Simulation summary

1. Ti4MoWAl6 (space group C2/m), +1.6% uniaxial strain along [010]: PET-OMat-S (machine-learned potential) average volume per atom 16 Å³/atom
2. NiSbAs (space group Pmn2$_{1}$): DFT-r2SCAN formation energy -0.2 eV/atom
3. YSc$_{2}$Rh$_{3}$Ni$_{6}$ (space group C2/m): r2SCAN+rVV10 average volume per atom 14 Å³/atom
4. LaSnF$_{7}$ (space group P2$_{1}$): DFT-r2SCAN electron–LO-phonon coupling constant α$_{e}$ 5.37, E$_{b}$ (electron polaron) 260 meV, polaron-renormalized electron effective mass 4.5 m_0, Fröhlich coupling constant α for holes 29.2, mean polar LO phonon energy 45 meV
5. Ti$_{2}$Ru$_{5}$GeB$_{2}$ (space group P4/mbm): DFT-r2SCAN average volume per atom 12 Å³/atom
6. Mg$_{5}$Sb (space group Cmmm): DFT-r2SCAN computed band gap including spin-orbit coupling 0.00 eV
7. Cd$_{2}$ZnTe$_{2}$Se (space group Cmc2$_{1}$), N on the Se site, at the allowed chemical potentials that minimize its formation energy: r2SCAN+rVV10 with HSE06 band edges defect formation energy E^f for a mid-gap Fermi level 1.98 eV
8. RaCrN$_{2}$ (space group Cmce): DFT-r2SCAN mean Bader basin volume V$_{Bader}$ of Ra 27.9 Å^3, mean Bader basin volume V$_{Bader}$ of Cr 8.8 Å^3, mean Bader basin volume V$_{Bader}$ of N 16.0 Å^3
9. Ti2Pt9Sb (space group P4/mmm): DFT-r2SCAN bare plasma frequency ω$_{pl}$ 2.26 eV, root-mean-square Fermi velocity 2.28 ×10⁵ m/s, product of resistivity and mean free path 24.0 ×10⁻¹⁶ Ω m², minimum plasma energy ħω_p 1.70 eV, maximum plasma frequency 2.50 eV, best-axis ρλ 19.6 ×10⁻¹⁶ Ω m²
10. Sc3Se2S2 (space group C2/m), (31-1) surface: r2SCAN+rVV10 γ$_{surf}$ 0.7 J/m^2
11. CaAlTaO$_{5}$ (space group P2$_{1}$/c): DFT-r2SCAN electron occupation of the 3p subshell per aluminum atom 0.7, band center ε_3p − E$_{VBM}$ of occupied Al states -3.07 eV, electron occupation of the 5d subshell per tantalum atom 2.3, band center ε_5d − E$_{VBM}$ of occupied Ta states -3.57 eV, electron occupation of the 2p subshell per oxygen atom 5.1, band center ε_2p − E$_{VBM}$ of occupied O states -2.04 eV
12. Zr$_{2}$Ti$_{5}$Co$_{2}$Rh (space group P4/mbm): DFT-r2SCAN shortest Ti–Co distance 2.42 Å, shortest Ti–Rh distance 2.68 Å, shortest Zr–Co distance 2.83 Å
13. Zr$_{3}$SeS (space group P4/nmm): r2SCAN+D4 average volume per atom 21 Å³/atom
14. Cr$_{5}$B$_{3}$ (112) (I4/mcm) deposited on Sb$_{2}$Te (0001) (P$\bar{3}$m1): r2SCAN+rVV10 work of separation 2.79 J/m^2, shortest distance across the interface 2.52 Å, work function difference (Cr$_{5}$B$_{3}$ minus Sb$_{2}$Te) 0.57 eV
15. BiScSe (space group P4/nmm): DFT-HSE06 computed band gap including spin-orbit coupling 0.00 eV
16. Mg$_{2}$Mn$_{3}$O$_{7}$ (space group P$\bar{1}$): r2SCAN+U shear modulus 38.4 GPa, Young's modulus E 106 GPa, negative ratio of transverse to axial strain 0.38, density 4.23 g/cm³, bulk modulus (K) 140 GPa, elastic anisotropy index Aᵁ 12
17. La$_{3}$Cu$_{2}$Sn$_{7}$ (space group Cmmm), 119Sn Mössbauer spectrum: DFT-r2SCAN average isomer shift relative to CaSnO$_{3}$ or SnO$_{2}$ 2.15 mm/s
18. Mg$_{15}$Al (space group P$\bar{6}$m2), (10$\bar{1}$0) slab: DFT-r2SCAN γ$_{surf}$ 0.7 J/m^2
19. LaScNpO$_{6}$ (space group P$\bar{3}$1c): r2SCAN+U energy above the ground-state hull 17 meV/atom, density 6.36 g/cm³
20. Hf$_{2}$MoSiC$_{4}$ (space group P3m1): DFT-PBEsol frequency of the lowest Γ-point optical mode (negative values denote imaginary frequencies) 26.08 1/cm
21. ordered In$_{0.5}$Ga$_{0.5}$Se, sheet, 180°-twisted bilayer with Se in the hollow position: HSE06+D3(BJ) computed bandgap energy 1.9 eV
22. Ca3AsBr3 (space group Pm-3m): r2SCAN with spin–orbit coupling depth of the split-off band below the valence-band maximum 0.23 eV, hole-band spin splitting 0.00 meV, spin-splitting coefficient α$_{VB}$ 0.00 eV Å, Δ$_{SO}$ (conduction band) 0.00 eV, SOC-induced conduction-band spin splitting 0.00 meV
23. SrCuInTe3 (space group P21/m), at 300 K: r2SCAN+rVV10 phonon frequency below which 50% of the heat is carried 29 1/cm, phonon frequency below which 90% of the heat is carried 88 1/cm
24. In$_{3}$VO$_{4}$ (space group Imm2): DFT-PBEsol average electron effective mass 0.60 m_0